Mg8Ni2In3 (Cmmm) was studied in r2SCAN, where its electric field gradient Vzz at Ni equals -1.81 ×10²¹ V/m², its asymmetry parameter η of the Ni EFG tensor equals 0.39, its modulus of the nickel nuclear quadrupole coupling e²Qq/h equals 7.09 MHz and its Ni NQR frequency ν_NQR (highest line) equals 3.63 MHz. Within r2SCAN+rVV10, SiTe4V2 (P21/c) is found to have a convex hull distance ΔE_hull of 67 meV per atom, a cohesive energy (E_coh) of 3.94 eV atom⁻¹, a mass density of 6.26 g/cm³ and a formation energy E_f calculated with spin–orbit coupling (SOC) of -0.401 eV atom⁻¹. Within r2SCAN, CaFeO3 (Pnma) is found to have an average volume per atom of 11 Å^3/atom. Within r2SCAN+U, monoclinic FeO6Sr2W is found to have a Bader volume averaged over Sr sites of 15.8 Å³, a Bader volume averaged over Fe sites of 9.1 Å³, a Bader volume averaged over W sites of 8.4 Å³ and a Bader volume averaged over O sites of 13.0 Å³. Cl migration by the interstitial mechanism in WS2 (bulk 2H, charge -1) was studied in r2SCAN (remark: r2SCAN's barrier changed by -0.32 eV from the smaller supercell to the larger, so it may not be converged in the cell's size; this method missed its lab check), where its migration energy within the (0 0 1) plane equals 1.39 eV. Within r2SCAN, YNb(PO4)2(SO4) (Cc) is found to have a nearest-neighbour S–O distance of 1.45 angstrom, a nearest-neighbour P–O distance of 1.48 angstrom, a nearest-neighbour Nb–O distance of 1.90 angstrom and a nearest-neighbour Y–O distance of 2.17 angstrom. Within r2SCAN+rVV10 shifted to the HSE06 gap, RbTe2Y (P63/mmc) is found to have a calculated onset energy in excess of the band gap Eg of 0.90 eV, a direct absorption edge (α = 10 μm⁻¹) of 3.04 eV, a direct optical absorption coefficient α at λ = 589 nm of 0.00 per μm and an ideal solar cell efficiency for a 0.5 μm thick absorber with direct absorption only of 3.5 %. Within r2SCAN, Au2Ga2In (P63/mmc) is found to have a square root of the per-axis mean-square displacement (MSD) of Au at 298 K of 0.104 angstrom, a square root of the per-axis mean-square displacement (MSD) of In at 298 K of 0.109 angstrom and a square root of the per-axis mean-square displacement (MSD) of Ga at 298 K of 0.108 angstrom.